Calculated properties

DFT (PBEsol) predicts that NaLiNb2O4 (P-3m1, no. 164) (1/1 superlattice) has an electron effective mass of 1.24 m_e.
r2SCAN with HSE06 band edges predicts that a film of Ir3Mg on a-HfO2 (remark: a learned potential made the glass; doubtful) has a hole barrier of 3.765 eV.
r2SCAN shifted to the HSE06 gap gives AuSiF6 (P-1, no. 2) an onset of direct absorption at 1 per μm of 3.25 eV, a calculated onset above band gap of 0.01 eV, an onset of direct absorption at 10 per μm of 5.03 eV, a direct absorption at 589 nm of 0.00 per μm and an efficiency of an ideal solar cell 0.5 μm thick by direct absorption of 0.7 %.
DFT (r2SCAN) gives La3Co4Ni2 (C2/m, no. 12) a field gradient Vzz (Ni) of -3.05 ×10²¹ V/m², a field gradient's asymmetry (Ni) of 0.23, a quadrupole coupling size (Ni) of 12.0 MHz and a highest NQR line (Ni) of 6.03 MHz.
r2SCAN+rVV10 gives In3PTe3 (Pmn21) a shear modulus of 18.2 GPa, a Young's modulus of 46.5 GPa, a Poisson ratio of 0.28, a density of 5.51 g/cm³, a hydrostatic bulk modulus of 34.5 GPa and a universal anisotropy index of 1.1.
DFT (r2SCAN) predicts that Co2NiIrAl4 (R-3m, no. 166) has an electrons per atom (filled shells, Al 3p) of 2.3 and a band centre from the Fermi level (filled shells, Al 3p) of -4.63 eV.
r2SCAN+rVV10 gives Cs2ZrSb2 (Ibam) a field gradient Vzz (Cs) of -3.62 ×10²¹ V/m², a field gradient's asymmetry (Cs) of 0.73, a quadrupole coupling size (Cs) of 0.300 MHz, a highest NQR line (Cs) of 0.061 MHz, a field gradient Vzz (Zr) of -7.49 ×10²¹ V/m² and a field gradient's asymmetry (Zr) of 0.04.
PBEsol+SOC gives Pt2B (P4/mmm, no. 123) a calculated band gap of 0.00 eV.